Computed values

Calculations on Pm-3m YMg(110) on Fd-3m PrMg2(110) with r²SCAN+rVV10 yield an ideal work of separation (W_sep) of 1.78 J/m², a smallest cross-interface atomic separation of 3.03 Å and a ΔΦ (YMg relative to PrMg2) of 0.56 eV.
With DFT-PBEsol, we obtain for Pd4Ca2SiGeSb2 (Amm2, No. 38) (constrained to the Ca2Pd4SiGeAs2 lattice) a mean nearest-neighbour distance of 2.538 Å and a mean Sb-site bond distance (CN = 5) of 2.558 Å.
Calculations on CuRhSr2 (R3m, No. 160) with r²SCAN+rVV10 yield a Rh 4d orbital occupancy per atom of 8.9, a Rh 4d-band center vs. E_F (occupied states) of -1.81 eV, a Cu 3d orbital occupancy per atom of 9.8 and a Cu 3d-band center vs. E_F (occupied states) of -2.95 eV.
With r²SCAN+rVV10, we obtain for Pb2TlNaBr6 (R3, No. 146) a calculated smallest direct band-gap energy E_g,dir of 3.09 eV and a calculated band gap with SOC of 2.01 eV.
With PET-OMat-S (machine-learned potential), we obtain for Al2Ga2N3P (Cmm2, No. 35) a cell volume per atom of 13.3 Å³/atom.
With r²SCAN+rVV10, we obtain for Pd2Ca3Sr (C2/m, No. 12) a Sr 4d projected DOS at the Fermi level (states/eV per Sr atom) of 0.49, a Ca 3d projected DOS at the Fermi level (states/eV per Ca atom) of 0.37 and a Pd 4d projected DOS at the Fermi level (states/eV per Pd atom) of 0.077.
With DFT-r2SCAN, we obtain for Nb2SrKO6F (Immm, No. 71) a bulk modulus B_0 of 77 GPa.
Calculations on Cd2Mg2TeSe3 (C2, No. 5) with r²SCAN+rVV10 and r²SCAN (remark: signs depend on the cell's orientation) yield a piezoelectric stress coefficient e34 of -0.18 C/m2 and a piezoelectric stress coefficient e36 of -0.12 C/m2.
Calculations on the S–Ge complex (SC–GeC) in cubic diamond (C) with DFT-HSE06 yield an E_bind (energy cost of separating the pair) for E_F at the VBM of -0.75 eV, an E_bind (energy cost of separating the pair) for E_F at midgap of -0.59 eV, an E_bind (energy cost of separating the pair) for E_F at the CBM of 0.00 eV and an E_bind (energy cost of separating the pair) for neutral pair from neutral constituents of -0.21 eV.
With DFT-r2SCAN, we obtain for TiIn16Pb7O40 (Fmm2, No. 42) a calculated density of 6.99 g cm⁻³, a decomposition energy (negative if stable) of 48 meV per atom and a cohesive energy of the solid of 4.31 eV per atom.
Calculations on TaLaBa2O6 (C2/m, No. 12) with HSE06+BSE (remark: doubtful) yield a binding energy of the first direct exciton of 0.774 eV, a lowest optically allowed excitonic transition energy of 4.714 eV and a refractive index at 589 nm including excitonic effects of 2.128.
With DFT (LDA), we obtain for UO2 (Fm-3m) a magnetization M of 0.67 μB/atom.
With DFT-HSE06, we obtain for MnAg2Rb3Br8 (P-3m1, No. 164) a calculated band gap in one spin channel of 4.41 eV.
Calculations on Ti3TeSe6 (P-3m1) with r²SCAN+rVV10 yield a Se 4p orbital occupancy per atom of 4.4 and a Se 4p-band center vs. E_F (occupied states) of -3.00 eV.
Calculations on In2MgTe4 (I-4, No. 82) with r²SCAN+rVV10 and r²SCAN yield a C11 of 37.5 GPa, a C12 of 20.6 GPa, a C13 of 22.8 GPa, a C33 of 41.3 GPa, a C44 of 20.8 GPa and a C66 of 19.9 GPa.
With DFT-r2SCAN, we obtain for GaZn4Ag3Sr2 (P-4m2, No. 115) an average atomic basin volume of strontium from Bader analysis of 19.8 Å^3, an average atomic basin volume of silver from Bader analysis of 25.2 Å^3, an average atomic basin volume of zinc from Bader analysis of 19.2 Å^3 and an average atomic basin volume of gallium from Bader analysis of 22.1 Å^3.